Q: What does PET-OMAD-S (machine-learned potential) give for ordered Mg1.5Zn0.5GeO4 (space group R-3m)?
A: The unit cell volume (hexagonal axes, 42 atoms) is 426.7 Å³.